Simulation summary

compound; symmetry; method; remark; result
Si4TiVW2; No. 25; PET-MAD-S 1.6 (machine-learned potential); doubtful: it relaxed to a cell whose proportions differ from the given one's by over 8%; "unit-cell volume 118.2 Å³; number of atoms in the cell 8"
Cd2SnTe6Zn3; No. 156; r²SCAN; -; "volume of the unit cell 398.5 Å³; number of atoms in the cell 12"
LuPt7; No. 225; r²SCAN; -; cell volume (Z = 4) 512.5 Å³
Cl4O4S3; No. 1; r2SCAN+D3; -; conventional cell volume (11 atoms) 258.6 Å³
Heusler Pd2SnTi; -; MACE-MPA-0 (machine-learned potential); -; "volume of the conventional unit cell 271.0 Å³; number of atoms in the cell 16; volume per atom 16.94 Å³"
Br3SiTb3; No. 214; r2SCAN+rVV10; -; "conventional cell volume (Z = 8) 1519 Å³; volume per atom 27.12 Å³"
CaPPd2Si; No. 107; GGA-PBEsol; -; "unit cell volume 165.7 Å³; number of formula units Z 2"
NiAs-type AuSn; -; GGA-PBE; -; "unit cell volume 96.49 Å³; number of formula units Z 2"
CsCuRbSb; No. 40; r2SCAN+rVV10; -; "unit-cell volume (Z = 4) 597.1 Å³; volume per atom 37.32 Å³"
MoRe3S2Se4Te2; No. 1; r²SCAN; -; "conventional cell volume 273.2 Å³; number of formula units Z 1"
CsRbMgH4; Cmcm; SCAN+rVV10; -; "unit cell volume (Z = 4) 505.6 Å³; volume per atom 18.06 Å³"
CsCl-type LiPb; -; MACE-MPA-0 (machine-learned potential); -; "cell volume 45.70 Å³; number of formula units Z 1"
CInMn3; No. 221; PET-OMat-S (machine-learned potential); -; "cell volume V 60.15 Å³; number of formula units Z 1; volume per atom 12.03 Å³"
NiSnGe; F-43m; AM05; -; "unit cell volume 210.2 Å³; number of atoms in the cell 12"
GaInNSb; No. 160; r²SCAN; -; "cell volume V (hexagonal axes, Z = 6) 500.5 Å³; volume per atom 20.85 Å³"
CaGePPdRh; No. 5; BEEF-vdW; -; "conventional cell volume (10 atoms) 177.9 Å³; volume per atom 17.79 Å³"
O8Sb2ScY; No. 119; DFT-LDA; -; "unit cell volume 321.4 Å³; number of atoms in the cell 24"
CuIn2AsS2; I-4m2; r2SCAN+D3(BJ); -; "unit cell volume (Z = 2) 278.2 Å³; volume per atom 23.19 Å³"
AgNaS; No. 139; GGA-PBE; -; "volume of the conventional unit cell 682.7 Å³; number of formula units Z 8; volume per atom 28.45 Å³"
Ba2H3NO6; No. 189; GGA-PBE; -; "volume of the conventional unit cell 163.9 Å³; number of formula units Z 1; volume per atom 13.65 Å³"
AgCu3In4Mg4Zr4; No. 215; GGA-PBEsol; -; unit cell volume (16 atoms) 303.0 Å³
Pb2STe; No. 166; SCAN; -; "unit cell volume (hexagonal axes) 360.8 Å³; number of formula units Z 3"
C4MoTi3; No. 12; PET-OMat-S (machine-learned potential); -; unit cell volume (16 atoms) 162.8 Å³
LaNaO6Sn2; No. 38; SevenNet-0 (machine-learned potential); -; unit cell volume (Z = 2) 273.2 Å³